Simulation summary

ferroelectric orthorhombic HfO2, F dopant on an O site neighboring a Sc dopant on a Hf site
functional: r2SCAN
lowest calculated energy vs. the NN pair (charge 0, separation 3.26 Å): 0.34 eV
lowest calculated energy vs. the NN pair (charge 0, separation 3.52 Å): 0.32 eV
lowest calculated energy vs. the NN pair (charge 0, separation 4.02 Å): 0.34 eV
lowest calculated energy vs. the NN pair (charge 0, separation 4.34 Å): 0.32 eV
lowest calculated energy vs. the NN pair (charge 0, separation 4.46 Å): 0.32 eV
lowest calculated energy vs. the NN pair (charge 0, separation 4.75 Å): 0.35 eV